DFT results

Formula & Symmetry & Case & Theory & Result \\
\hline
monoclinic YAgGa & C2/m & - & r²SCAN, harmonic & upper-to-lower edge frequency ratio of the lowest phonon band gap (r2SCAN, 1 if no gap) 1.08; r2SCAN zero-point vibrational energy 22.8 meV/atom; vib. entropy (298 K, r2SCAN) 120.9 J/(mol K) \\
Ba2SrIn2O6 & I4/mmm & - & r2SCAN meta-GGA & vib. entropy (50 K) 32 J/(mol K); vib. entropy (100 K) 102 J/(mol K); vib. entropy (200 K) 224 J/(mol K); vib. entropy (298 K) 314 J/(mol K); vib. entropy (600 K) 491 J/(mol K); vib. entropy (1000 K) 627 J/(mol K) \\
monoclinic Sc2Ni2Zn3 & C2/m & - & r2SCAN meta-GGA & energy above the hull (EAH) 74 meV/atom; E_coh 3.48 eV per atom; electronic density of states at the Fermi level N(E_F) 0.52 per eV per atom; bare Sommerfeld coefficient 8.68 mJ/(mol K²); mass density 6.27 g/cm^3 \\
orthorhombic ZrMnGe2 & Pbam & - & r2SCAN meta-GGA & energy above the hull (EAH) 0.0 meV/atom; E_coh 4.71 eV per atom; electronic density of states at the Fermi level N(E_F) 0.43 per eV per atom; bare Sommerfeld coefficient 4.08 mJ/(mol K²); mass density 7.35 g/cm^3 \\
hexagonal Hf4C2AsS & P-6m2 & - & r2SCAN meta-GGA & energy above the hull (EAH) 16 meV/atom; E_coh 7.11 eV per atom; electronic density of states at the Fermi level N(E_F) 0.31 per eV per atom; bare Sommerfeld coefficient 5.84 mJ/(mol K²); mass density 11.44 g/cm^3; spin-orbit-corrected formation energy per atom -1.292 eV per atom \\
hexagonal NbRuGe & P-62m & - & r2SCAN meta-GGA & energy above the hull (EAH) 24 meV/atom; E_coh 5.98 eV per atom; electronic density of states at the Fermi level N(E_F) 0.75 per eV per atom; bare Sommerfeld coefficient 5.31 mJ/(mol K²); mass density 9.58 g/cm^3 \\
Tm2MgSe4 & Fd-3m & - & r²SCAN+rVV10 & vib. entropy (50 K) 36.4 J/(mol K); vib. entropy (100 K) 100.8 J/(mol K); vib. entropy (200 K) 199.5 J/(mol K); vib. entropy (298 K) 264.6 J/(mol K); vib. entropy (600 K) 383.6 J/(mol K); vib. entropy (1000 K) 472.5 J/(mol K) \\
tetragonal RuIrNi4Al2C & P4/mmm & +1.2% strain applied along the [110] axis & PBEsol+DMFT & Sommerfeld coefficient 15.714 mJ/(mol K²) \\